{"formula": "monoclinic CaZn₂P", "sg": "No. 8", "xc": "DFT (r2SCAN)", "remark": "doubtful", "lowest Γ-point phonon frequency excluding acoustic modes (imaginary reported as negative) [1/cm]": 100.2}